Simulation summary

crystal; symmetry; system; functional; remark; result
Ti5WIr4; P4/mmm; -; r²SCAN; -; D(E_F) 0.84 per eV per atom
In3Cr2NiO6; C2/m, #12; -; r²SCAN; not the ground state; total magnetic moment per atom 0.59 μ_B/atom
CsNd2CuSe4; Cmcm, #63; -; r2SCAN+rVV10; -; energy offset between the first and second valence bands 0.00 eV
NbV2SiC4; P3m1; -; GGA-PBEsol; -; lowest optical phonon frequency at Γ (imaginary shown as negative) 84.43 cm-1
CoRh4; I4/m; on the lattice of IrRh4; GGA-PBEsol; -; total magnetic moment per atom 0.45 μ_B/atom
Sr2BiGaO6; I4/m; (110) surface, ending in half a plane of Sr2O2 over O, from the bulk band edges; HSE; -; E_vac − E_CBM 4.22 eV
CsTmZnSe3; Cmcm, #63; -; r2SCAN+rVV10 shifted to the HSE06 gap; 4f levels left out; "threshold energy for direct absorption of 1 per micrometer 3.22 eV; computed offset of the absorption onset above the band gap 0.15 eV; threshold energy for direct absorption of 10 per micrometer 3.84 eV; absorption coefficient at 589 nm from direct transitions 0.00 per μm; photovoltaic efficiency limit of a 0.5 μm film from direct optical transitions 2.4 %"
Sc2HfAl6; P6/mmm, #191; -; r²SCAN; -; "volume-normalised absorption cross-section of a small spherical particle in water over 400–700 nm 11 μm²/μm³; volume-normalised absorption cross-section of a small spherical particle in water over 700–1350 nm 5.6 μm²/μm³"